Simulation summary

Within DD-RSH-CAM, substitutional lithium on the zinc site (LiZn) in ordered Hg0.5Cd0.25Zn0.25S in I-42m, no. 121 is found to have a (1+/1−) thermodynamic transition level above the valence band edge of 0.65 eV and a (1+/1−) thermodynamic transition level below the conduction band edge of 1.08 eV.

Within r2SCAN+rVV10, Sr2UP3 in C2/m, no. 12 is found to have a density of states effective mass for electrons of 11 m_e, a Nc at 300 K of 9.2e+20 cm⁻³, a separation between the lowest conduction band and the next one of the same spin of 0.01 eV, a hole density-of-states effective mass of 22 m_e, an effective density of states in the valence band at 300 K of 2.6e+21 cm⁻³ and an E(VB) − E(VB−1) in the spin channel of the valence-band maximum of 0.06 eV.

Within HSE06+D3, HgTeSeS in C2/m, no. 12 is found to have a maximum zone-centre phonon frequency ω_max of the modelled cell of 343.8 cm^-1.

Within DFT-r2SCAN, NaCaCuF6 in P-31c, no. 163 is found to have a Cu 3d PDOS per atom integrated over occupied states of 8.7, an occupied Cu 3d band centre relative to the VBM of -3.03 eV, a F 2p PDOS per atom integrated over occupied states of 5.7 and an occupied F 2p band centre relative to the VBM of -1.70 eV.

HfTi5Mo2Ga4 in C2/m (+0.8% biaxial strain in the (001) plane) was studied in optB88-vdW, where its theoretical band gap Eg equals 0.00 eV.

A (001) slab of DyIr2B2 in Fddd, no. 70 (outermost layer DyB2, subsurface 2 Ir) was studied in DFT-r2SCAN, where its work function Φ equals 3.43 eV.

Within DFT-r2SCAN, TiCoAs in Pnma, no. 62 is found to have an As 4p PDOS per atom integrated over occupied states of 3.8 and an EF-referenced center of mass of the occupied As 4p partial DOS of -5.06 eV.

AlCl3 in I4132 (temperature: 300) was studied in Boltzmann equation in r2SCAN, where its r2SCAN Boltzmann-equation mean phonon linewidth relative to frequency at 300 K equals 2.41 %.

Within r2SCAN + spin-orbit coupling, electrons in NdAlO3 in R-3c is found to have a thermoelectric power at 300 K and a carrier density of 1e+18 cm⁻³ of -537 μV K⁻¹, a thermoelectric power at 300 K and a carrier density of 1e+19 cm⁻³ of -342 μV K⁻¹, a thermoelectric power at 300 K and a carrier density of 1e+20 cm⁻³ of -161 μV K⁻¹ and a thermoelectric power at 300 K and a carrier density of 1e+21 cm⁻³ of -39 μV K⁻¹.

NaPuGe2Br8 in P2/m, no. 10 was studied in r2SCAN+rVV10, where its energy above hull (E_hull) equals 46 meV/atom, its E_coh equals 3.25 eV per atom, its crystallographic density Dx equals 4.71 g/cm³ and its heat of formation with spin-orbit effects included equals -1.169 eV per atom.

Within r2SCAN+rVV10, InSe (0001) (P-6m2) on hexagonal Li3P (0001) is found to have a work of interfacial separation of 0.47 J m⁻² and a shortest interatomic distance across the interface of 2.61 angstrom.

Within r2SCAN+rVV10, cubic BP (100) on monoclinic Lu2SiO5 (10-1), lattice match 2 is found to have a shortest interatomic distance across the interface of 1.40 angstrom.

titanium(III) oxychloride in Pmmn, no. 59 was studied in r2SCAN+U+rVV10, where its elastic stiffness C44 equals 12.6 GPa, its elastic stiffness C55 equals 17.1 GPa and its elastic stiffness C66 equals 52.0 GPa.

A (001) slab of Pd4Ni in I4/mmm, no. 139 (9.3 Å film) was studied in DFT-PBEsol (remark: doubtful: two programs disagree under PBEsol), where its DOS within ~0.2 eV of EF equals 1.600 states/eV per atom and its largest atomic spin magnetic moment equals 0.899 μ_B.

HfNBr in Pmmn was studied in r2SCAN+rVV10, where its linear pressure coefficient of Eg equals -1.6 meV/GPa, its theoretical derivative of the band gap with respect to ln V equals 0.05 eV, its theoretical derivative of the smallest direct gap with respect to ln V equals 0.05 eV and its bulk modulus equals 29.5 GPa.

Within r2SCAN+U shifted to the HSE06 gap, Cs2LiCoO4 in Fddd, no. 70 is found to have a refractive index for 589 nm light polarised parallel to the a-axis of 2.23, an index of refraction for b-polarized light (589 nm) of 2.10 and a real part of the refractive index for E ∥ c at 589 nm of 1.87.

Within r2SCAN with HSE06 band edges, substitutional tin on the gallium site (SnGa) in alpha-gallium oxide (in the growth that favours it most) (remark: further charges may be stable) is found to have a formation energy for EF in the middle of the band gap of -0.40 eV.

Within DFT-r2SCAN, ordered BaGe1.5Si0.5 in Fmmm, no. 69 is found to have a plasma energy ħω_p of 3.14 eV, a Fermi-surface rms average of vF of 5.26 ×10⁵ m/s, a bulk resistivity × electron mean free path of 28.1 ×10⁻¹⁶ Ω m², a lowest free-carrier plasma energy of 2.22 eV, a Drude plasma energy (maximum over directions) of 3.57 eV and an electrical resistivity times electron mean free path (ρ·λ) for transport along the best axis of 21.1 ×10⁻¹⁶ Ω m².

Substitutional sodium on the magnesium site (NaMg) in rock-salt magnesium oxide was studied in DD-RSH-CAM (remark: further charges may be stable), where its (0/1−) thermodynamic transition level above the valence band edge equals 1.80 eV and its (0/1−) thermodynamic transition level below the conduction band edge equals 6.76 eV.

Ca2BiMnO6 in Cmc2_1, no. 36 was studied in r2SCAN+U, where its linear pressure coefficient of Eg equals -41.7 meV/GPa, its theoretical derivative of the band gap with respect to ln V equals 2.80 eV, its theoretical derivative of the smallest direct gap with respect to ln V equals 1.92 eV, its logarithmic derivative of the magnetic moment with respect to volume equals 0.08 and its bulk modulus equals 67.1 GPa.

Sb on As's site in Al2SbAs in P-4m2 (in the growth that favours it most) was studied in r2SCAN+rVV10 with HSE06 band edges, where its formation energy at the VBM for charge state 0 equals -0.02 eV.

Within DFT-r2SCAN, Fe3Ni in R-3m is found to have a logarithmic derivative of the magnetic moment with respect to volume of 0.38 and a bulk modulus of 194 GPa.

the a-Ga0.6Zn0.4O1.3–Si interface was studied in dielectric-dependent PBE0 (remark: a learned potential made the glass; this method failed its lab check), where its theoretical insulator band gap equals 4.156 eV.

Sr2AlGeRu2O10 in Pc, no. 7 was studied in r2SCAN+U, where its crystallographic density Dx equals 5.18 g/cm³ and its energy relative to competing phases equals 33 meV/atom.